First-principles data

Formula	Space group	Method	Unit cell volume (8 atoms) [Å³]	Volume per atom [Å³]
Ti3Pt5	P4/mmm, No. 123	SevenNet-l3i5 (machine-learned potential)	127.5	15.94